compound; symmetry; method; result
SrHf(BO3)2; P-31c; r²SCAN; "cell volume 243.8 Å³; number of atoms in the cell 20"
Pd4Au7; P-1; SevenNet-l3i5 (machine-learned potential); cell volume V (Z = 1) 187.9 Å³
β-tantalum oxynitride; -; r2SCAN+rVV10; unit cell volume (Z = 4) 127.2 Å³
TlNbCGe; R3m; PET-MAD-S 1.6 (machine-learned potential); "unit cell volume (hexagonal axes) 253.7 Å³; number of atoms in the cell 12"